[r2SCAN] TlPbF3 (R3c, no. 161): electron effective mass mn* (density of states) = 2.6 mₑ, Nc at room temperature = 1e+20 cm^-3, energy separation between the two lowest conduction bands = 0.37 eV, effective mass of a hole (m*h) = 2.3 mₑ, m*_DOS,h = 2.3 mₑ, Nv at room temperature = 9e+19 cm^-3
[r2SCAN+rVV10] C12H16FeN2O8 (P-1, no. 2): electron effective mass mn* (density of states) = 3.7 mₑ, Nc at room temperature = 1.8e+20 cm^-3, E(next same-spin CB) − E(lowest CB) = 0.07 eV, E_CBM(opposite spin) − E_CBM = 0.06 eV, effective mass of a hole (m*h) = 41 mₑ, m*_DOS,h = 12 mₑ
[r2SCAN] Bi2TiO5 (Cmc21, no. 36): electron effective mass mn* (density of states) = 0.58 mₑ, Nc at room temperature = 1.1e+19 cm^-3, energy separation between the two lowest conduction bands = 0.49 eV, effective mass of a hole (m*h) = 2.2 mₑ, m*_DOS,h = 2.5 mₑ, Nv at room temperature = 1e+20 cm^-3
[r2SCAN+U] MgFe3O(PO4)3 (P21/m, no. 11): electron effective mass mn* (density of states) = 5.2 mₑ, Nc at room temperature = 2.9e+20 cm^-3, E(next same-spin CB) − E(lowest CB) = 0.05 eV, E_CBM(opposite spin) − E_CBM = 0.58 eV, effective mass of a hole (m*h) = 2.5 mₑ, m*_DOS,h = 3.1 mₑ
[r2SCAN] In2SnS4 (Cmcm, no. 63): electron effective mass mn* (density of states) = 0.49 mₑ, Nc at room temperature = 8.5e+18 cm^-3, energy separation between the two lowest conduction bands = 1.09 eV, effective mass of a hole (m*h) = 0.44 mₑ, m*_DOS,h = 0.91 mₑ, Nv at room temperature = 2.2e+19 cm^-3
[r2SCAN] PbAlRuO6 (P-31c): electron effective mass mn* (density of states) = 3.1 mₑ, Nc at room temperature = 1.3e+20 cm^-3, E(next same-spin CB) − E(lowest CB) = 0.00 eV, effective mass of a hole (m*h) = 4.7 mₑ, m*_DOS,h = 5.7 mₑ, Nv at room temperature = 3.4e+20 cm^-3
[r2SCAN] Rb3RuH7 (Fmm2, no. 42): electron effective mass mn* (density of states) = 1.1 mₑ, Nc at room temperature = 3e+19 cm^-3, energy separation between the two lowest conduction bands = 0.13 eV, effective mass of a hole (m*h) = 38 mₑ, m*_DOS,h = 40 mₑ, Nv at room temperature = 6.4e+21 cm^-3
[r2SCAN] InF3 (Pnma): electron effective mass mn* (density of states) = 0.50 mₑ, Nc at room temperature = 9e+18 cm^-3, energy separation between the two lowest conduction bands = 2.24 eV, effective mass of a hole (m*h) = 3.8 mₑ, m*_DOS,h = 11 mₑ, Nv at room temperature = 8.8e+20 cm^-3
[r2SCAN] BiRhO3 (Pnma): electron effective mass mn* (density of states) = 3.5 mₑ, Nc at room temperature = 1.6e+20 cm^-3, energy separation between the two lowest conduction bands = 0.00 eV, effective mass of a hole (m*h) = 1.8 mₑ, m*_DOS,h = 4.6 mₑ, Nv at room temperature = 2.5e+20 cm^-3
[r2SCAN+rVV10] C13H16ClCuN3O3 (P-1, no. 2): electron effective mass mn* (density of states) = 22 mₑ, Nc at room temperature = 2.6e+21 cm^-3, E(next same-spin CB) − E(lowest CB) = 1.51 eV, effective mass of a hole (m*h) = 19 mₑ, m*_DOS,h = 7.8 mₑ, Nv at room temperature = 5.5e+20 cm^-3
[r2SCAN+U+rVV10] Ag2MnSnCl6 (R-3): electron effective mass mn* (density of states) = 0.85 mₑ, Nc at room temperature = 2e+19 cm^-3, E(next same-spin CB) − E(lowest CB) = 0.28 eV, effective mass of a hole (m*h) = 3.4 mₑ, m*_DOS,h = 4.1 mₑ, Nv at room temperature = 2.1e+20 cm^-3
[r2SCAN] Y6TcO12 (R-3, no. 148): electron effective mass mn* (density of states) = 5.5 mₑ, Nc at room temperature = 3.2e+20 cm^-3, E(next same-spin CB) − E(lowest CB) = 0.00 eV, E_CBM(opposite spin) − E_CBM = 0.41 eV, effective mass of a hole (m*h) = 8.2 mₑ, m*_DOS,h = 11 mₑ